Simulation summary

We ran DFT-r2SCAN on In6ZrY [P4/mmm] and found that its plasma frequency is 5.13 eV, its root mean square (RMS) electron velocity on the Fermi surface is 8.26 ×10⁵ m/s, its interconnect figure of merit ρλ is 16.9 ×10⁻¹⁶ Ω m², its smallest intraband plasma frequency is 5.10 eV, its max. plasma freq. is 5.18 eV and its figure of merit ρλ along the optimal transport axis is 16.9 ×10⁻¹⁶ Ω m².